First-principles data

At the r²SCAN level, RhInSn (space group Fmmm, no. 69) shows a volume of the conventional unit cell of 474.5 Å³, a number of formula units Z of 8 and a volume per atom of 19.77 Å³.

At the r2SCAN+rVV10 level, RbLiPb₂I₆ (space group R3, no. 146) shows a unit cell volume (hexagonal axes) of 1266 Å³ and a number of formula units Z of 3.

At the HSE level, La₃Cu₂Sn₄ (space group C2/m, no. 12) shows a volume of the conventional unit cell (18 atoms) of 478.2 Å³.

At the r²SCAN level, ZnCo₆P₄ (space group P-6m2, no. 187) shows a volume of the conventional unit cell of 121.0 Å³, a number of formula units Z of 1 and a volume per atom of 11.00 Å³.

At the HSE level, Ga2AlB2N5 (space group R3m) shows a cell volume V (hexagonal axes, Z = 3) of 268.2 Å³.

At the PET-OMAD-S (machine-learned potential) level, Nb₂Te₃ (space group C2/m, no. 12) shows a volume of the unit cell of 475.6 Å³ and a number of formula units Z of 4.

At the LDA level, SnGe5C2 (space group Cmm2) shows a unit cell volume (16 atoms) of 275.0 Å³.

At the LDA level, Mo2S2SeTe (space group P3m1) shows a unit cell volume of 115.2 Å³, a number of formula units Z of 1 and a volume per atom of 19.19 Å³.

At the r²SCAN level, Ti₆Mo₃WAl₂ (space group I4mm, no. 107) shows a cell volume V of 384.7 Å³, a number of formula units Z of 2 and a volume per atom of 16.03 Å³.

At the GGA-PBE level, Ni2HgSn (space group P-3m1) shows a conventional cell volume of 216.3 Å³ and a number of formula units Z of 3.

At the HSE level, Ta2Si (space group I4/mcm) shows a cell volume (12 atoms) of 191.9 Å³ and a volume per atom of 15.99 Å³.

At the GGA-PBEsol level, ordered Mo₀.₅W₀.₅Cr₅ (space group P-1, no. 2) shows a volume of the conventional unit cell (12 atoms) of 143.4 Å³.